First-principles data

formula & space group & case & expt. & functional & remark & result \\
\hline
cuprous nitride & Pm3̄m & native N interstitial (Nᵢ), in equilibrium with the phases into which the crystal would decompose & - & r²SCAN with HSE06 band edges & further charges may be stable & formation energy at the VBM for charge state +1 3.45 eV \\
TiSi4C5 & P3m1 & - & - & PBEsol & - & volume 10.8 Å3/atom \\
AlCdAsS & R3m & - & - & MACE-MPA-0+D3(BJ) (machine-learned potential) & - & lowest Γ-point phonon frequency excluding acoustic modes (imaginary reported as negative) 54.85 cm⁻¹ \\
KAl2VO6 & C2/c & - & - & r2SCAN & - & E_above_hull 60 meV/atom; E_coh 5.84 eV atom⁻¹; density 2.93 g/cm3 \\
In₃Ir₂Ca₂ & C2/m & - & - & r2SCAN & - & K0 82 GPa \\
C1b SnPtMn & - & - & - & r²SCAN, for the best-conducting or the mean polarisation & - & lowest plasmon energy for the most conductive or the average polarisation 1.98 eV \\
Cu₃Sc₃Sb₄ & I4̄3d & - & - & r2SCAN & - & shear modulus of elasticity 47.4 GPa; E-modulus 120 GPa; negative ratio of transverse to axial strain 0.27; density 6.75 g/cm3; inverse volume compressibility 86.8 GPa; universal elastic anisotropy index 0.03 \\
TiHfMg₂O₆ & R3̄ & neutral missing O atom (v_O), O-rich & - & r²SCAN+U & - & formation energy 6.48 eV \\
Tl5SbO5 & Cmc21 & - & - & r2SCAN & - & theoretical band-gap energy 1.70 eV \\
RhPd₂S₄ & Imma & - & - & r2SCAN & - & mean Bader effective charge QB of Pd 0.44 e; mean Bader effective charge QB of Rh 0.61 e; mean Bader effective charge QB of S -0.37 e \\
w-boron nitride & - & +2.25% shear strain between [11-20] and [1-100] & unstrained BN (hexagonal, P63/mmc): exciton binding energy = 130 meV, or 0.13 eV; unstrained BN (zincblende, F-43m): refractive index = 2.117 (visible range) & HSE06+BSE & - & lowest direct exciton binding energy 0.454 eV; BSE refractive index at 589 nm 2.199 \\
beta-strontium monoaluminate & P6₃ & - & - & r2SCAN & signs depend on the cell's orientation & linear EO (Pockels) coefficient r41 0.51 pm/V; linear EO (Pockels) coefficient r33 -0.39 pm/V; linear EO (Pockels) coefficient r13 -0.22 pm/V; linear EO (Pockels) coefficient r51 0.22 pm/V \\
Cu₂BaP₂ & I4/mmm & - & - & r2SCAN & - & ρλ product along the least favorable axis 67.8 ×10⁻¹⁶ Ω m² \\
InSeCl & P21/c & - & - & r²SCAN+rVV10 & - & density-of-states mass md* for holes 7.9 mₑ; effective density of states in the valence band at 300 K 5.6e+20 cm^-3; VB1–VB2 splitting 0.00 eV \\
GaHgCl₄ & P1̄ & - & - & r²SCAN+rVV10 & - & shear modulus of elasticity 7.2 GPa; E-modulus 18.2 GPa; negative ratio of transverse to axial strain 0.27; density 4.31 g/cm3; inverse volume compressibility 12.7 GPa; universal elastic anisotropy index 0.44 \\
ScNiAl2 & Cmcm & - & - & r2SCAN & - & reflectance at a wavelength of 450 nm 49 %; reflectance at a wavelength of 550 nm 54 %; reflectance at a wavelength of 633 nm 56 %; reflectance at a wavelength of 650 nm 57 % \\
ordered Al₀.₂₅Ga₀.₇₅P & P3m1 & +3.6% shear strain between [0001] and [1-100] & - & HSE06 & - & lowest Γ-point phonon frequency excluding acoustic modes (imaginary reported as negative) 66.65 cm⁻¹ \\
AuTaHf & P4/nmm & - & - & r²SCAN, with independent particles & - & extinction coefficient k of the film at 248 nm 2.50; Re(ñ) of the film at 248 nm 2.48 \\
Ir₂TaScSb₂ & Pmn2₁ & - & - & r2SCAN & - & αe 0.342; e⁻ polaron binding energy 9.4 meV; conduction-band polaron mass 0.64 mₑ; hole Fröhlich parameter αh 0.421; binding energy E_pol of a hole polaron 12 meV; m_pol (holes) 0.77 mₑ \\
Cu4Hf7S16 & R3m & - & - & r²SCAN with spin–orbit coupling & - & valence-band spin-splitting energy 0.00 meV; spin splitting ΔCB 0.00 meV \\
Tl₄Ni₇P₆O₂₄ & Cm & - & - & r²SCAN+U & - & shear modulus of elasticity 48.3 GPa; E-modulus 125 GPa; negative ratio of transverse to axial strain 0.29; density 5.96 g/cm3; inverse volume compressibility 99.8 GPa; universal elastic anisotropy index 0.15 \\
amorphous Ge₃₆As₂₆Se₃₈ (at.%) & - & - & - & r²SCAN with HSE06's shift & a learned potential made the glass; this method failed a lab check: Tauc gap, between like materials & theoretical Tauc gap 0.873 eV \\
Ni₅Fe₃ & Cmmm & - & - & r2SCAN & - & maximum magnetic moment on an individual atom 3.09 μB; μ0M 1.64 T; absolute value of the spin polarization at EF 51 %; energy of the lowest non-ferromagnetic order relative to the ferromagnetic state 82 meV per magnetic atom \\
NiBaS₂ & P4/nmm & - & density = 4.94 g/cm³ (tetragonal, single crystal, directly measured density) & r2SCAN & - & density 4.82 g/cm3 \\